DFT results

Task: estimate the HSE06 result for Sr3Eu3Mg2Si4O16 in P2/c.
Answer: calculated Eg (direct) 3.00 eV

Q: What does r2SCAN give for PdAs2O6 in P-31m?
A: The calculated Eg (direct) is 1.98 eV.

Task: estimate the r2SCAN+U result for PuLa₂Rb₂O₆ in C2/m.
Answer: calculated Eg (direct) 1.93 eV and calculated SOC-corrected band gap 1.76 eV

Q: What does HSE06 give for FeGd₆Cl₁₀ in P1̄?
A: The calculated Eg (direct) is 1.02 eV.

Task: estimate the r2SCAN result for MgBaTe₂O₇ in Ama2.
Answer: calculated Eg (direct) 2.77 eV and calculated SOC-corrected band gap 2.75 eV

Q: What does r2SCAN+rVV10 give for Rb2ThSnTe4 in P2/m?
A: The calculated Eg (direct) is 1.32 eV and the calculated SOC-corrected band gap is 1.09 eV.

Task: estimate the HSE06 result for PaMnBeO₅ in C2/c.
Answer: calculated Eg (direct) 3.83 eV and calculated SOC-corrected band gap 3.83 eV

Task: estimate the GW (G₀W₀@r2SCAN) result for SbB₃O₆ in C2.
Answer: calculated Eg (direct) 7.13 eV, QP renormalization factor Z_VBM 0.81, spectral weight of the quasiparticle peak at the CBM 0.84, calculated SOC-corrected band gap 6.53 eV and calculated Eg^dir (with SOC) 7.08 eV

Q: What does HSE06 give for RbKMgSiTe2Se2 in Cmm2?
A: The calculated Eg (direct) is 2.62 eV and the calculated SOC-corrected band gap is 2.39 eV.

Task: estimate the HSE06 result for Ba2SiSe2S2 in P21/m.
Answer: calculated Eg (direct) 3.82 eV and calculated SOC-corrected band gap 3.67 eV

Q: What does HSE06 give for RuFeLaSrO₆ in Pc?
A: The calculated Eg (direct) is 1.77 eV.

Q: What does HSE06 give for PdEuKO₃ in C2/m?
A: The calculated Eg (direct) is 2.18 eV.